Calculated properties

| Compound | Space group | Theory | Result |
|---|---|---|---|
| C₁₀H₈CoN₂S₂ | C2/c | HSE06 hybrid DFT | computed minimum vertical gap between the valence and conduction bands 3.23 eV |
| ScV₃O₉ | C2/c | r2SCAN meta-GGA | ΔHf -2.79 eV per atom |